Within r²SCAN, In2Ti5W (I4/mmm, #139) is found to have a total DOS at the Fermi energy calculated with SOC of 0.57 per eV per atom.
Within r²SCAN, Hf2Mo (I4/mmm) is found to have a magnetic moment per atom of 0.19 Bohr magnetons per atom.
Within HSE06, the Al_Zn–V_Zn pair in SeZn (remark: the host may rearrange around Al_Zn–v_Zn(+1); the host may rearrange around v_Zn(+1)) is found to have a pairing energy (energy cost of separating the pair) for Fermi energy at the valence band edge of 0.23 eV.
Ba2IrCuAl4 (Amm2) was studied in r²SCAN, where its elastic tensor component C11 equals 110 GPa, its elastic tensor component C12 equals 37.1 GPa, its elastic tensor component C13 equals 32.7 GPa, its elastic tensor component C22 equals 129 GPa, its elastic tensor component C23 equals 25.8 GPa and its elastic tensor component C33 equals 79.5 GPa.
Within r2SCAN+U, InVF6 (Fm-3m) is found to have an average Bader charge of In of 2.28 e, an average Bader charge of V of 2.18 e and an average Bader charge of F of -0.74 e.
CsHNaP (P3m1, #156) was studied in r2SCAN+rVV10 (remark: without LO-TO splitting), where its highest phonon wavenumber at q = 0 (without LO–TO splitting) equals 2235 cm⁻¹.
Within PET-OMAD-S+D3(BJ) (machine-learned potential), P2SrTl2 (P6_3/mmc, #194) is found to have a bulk modulus B of 51 GPa.
C15H10Br2O (P-1, #2) was studied in r2SCAN+rVV10, where its volume equals 11.4 Å³ per atom.
Al2As2InN (Imm2, #44) (biaxial ε_∥ = -0.75%, (100) plane) was studied in r2SCAN+SOC, where its volume equals 19.5 Å³ per atom.
TiB3N4 (Pm) was studied in r²SCAN, where its lowest Γ-point phonon frequency excluding acoustic modes (imaginary reported as negative) equals 203.7 cm⁻¹.
cubic B7ClCr3O13 was studied in HSE06, where its theoretical E_g equals 4.60 eV.
Within HSE06, Ba2O6UZn (Fm-3m, #225) is found to have a theoretical E_g^dir of 3.73 eV, a theoretical E_gap with SO coupling of 3.37 eV, a crystallographic density D_x of 7.58 g/cc and an energy relative to competing phases of 39 meV atom⁻¹.
Within HSE06 + spin-orbit coupling, holes in CaAu2F12 (P-4m2) (remark: The holes are so heavy that they may hop rather than move in bands, which the calculation assumes) is found to have a Seebeck coefficient at 300 K and a carrier concentration of 1e+18 cm⁻³ of 703 μV/K, a Seebeck coefficient at 300 K and a carrier concentration of 1e+19 cm⁻³ of 505 μV/K, a Seebeck coefficient at 300 K and a carrier concentration of 1e+20 cm⁻³ of 310 μV/K and a Seebeck coefficient at 300 K and a carrier concentration of 1e+21 cm⁻³ of 140 μV/K.
Within r²SCAN, ZnHfRuO6 (P42nm) is found to have a crystallographic density D_x of 7.16 g/cc, an energy relative to competing phases of 113 meV atom⁻¹, a cohesive energy E_c of 5.40 eV per atom and a total density of states (TDOS) at E_F of 0.26 per eV per atom.
Hf19.2Al17O63.8 glass was studied in r²SCAN (remark: a learned potential made the glass), where its low-frequency dielectric constant equals 15.006.
Within r²SCAN, the (001) surface of CaAuGa (Pnma) (ending in Ca over Au) is found to have an out-of-plane displacement of outer calcium atoms (positive away from the slab centre) of -0.15 angstrom.
Within r²SCAN, CILa2N3 (Cmmm, #65) is found to have a d_NN(C–N) of 1.23 angstrom, a d_NN(La–N) of 2.36 angstrom and a d_NN(La–I) of 3.32 angstrom.
A Mg_Al center in Al2As3K3 (P2_1/m, #11) (Δμ at the growth limit of lowest defect ΔH_f) was studied in r2SCAN+rVV10 with HSE06 band edges (remark: further charges may be stable), where its defect formation energy E^f for a mid-gap Fermi level equals 0.05 eV.
Within r²SCAN, Fe3ScZr2 (P4/mmm, #123) is found to have a volume of 16.4 Å³ per atom.
Y3Ru3Zn8 (C2/m) was studied in HSE06, where its electronic DOS in a window of about ±0.4 eV centered on the Fermi energy equals 0.450 states/eV per atom.
GeIn2Te4 (I-42m, #121) was studied in HSE06 + spin-orbit coupling, where its Seebeck coefficient S (undoped, DOS scattering, 300 K) equals -464 μV/K, its Seebeck coefficient S (undoped, DOS scattering, 600 K) equals -251 μV/K and its Seebeck coefficient S (undoped, DOS scattering, 900 K) equals -178 μV/K.
the double perovskite Ba2MoNiO6 (100) surface (Fm-3m, #225) (outermost layer O, subsurface 2 Ba, from the bulk band edges) was studied in HSE06, where its E_vac − E_CBM equals 1.16 eV.
Ti2NbGa (P4/mmm) was studied in r²SCAN, where its free-carrier plasma frequency equals 3.69 eV, its r.m.s. Fermi speed equals 2.82 ×10⁵ m/s, its ρλ equals 10.8 ×10⁻¹⁶ Ω m², its min. plasma freq. equals 3.24 eV, its max. plasma freq. equals 4.46 eV and its resistivity × MFP along the best axis equals 7.99 ×10⁻¹⁶ Ω m².
ordered TlSn0.5Ge0.5Br3 (P2_1/c, #14) was studied in r2SCAN+rVV10, where its formation energy relative to the convex hull equals 26 meV atom⁻¹, its cohesive energy E_c equals 2.91 eV per atom, its crystallographic density D_x equals 5.58 g/cc and its DFT+SOC formation energy equals -0.758 eV per atom.